First-principles data

DFT (PBEsol) run on In3Al2AsSb4 [R3m], at 0.5 GPa finished: lowest zone-center optical phonon frequency (negative if imaginary) = 26.75 cm^-1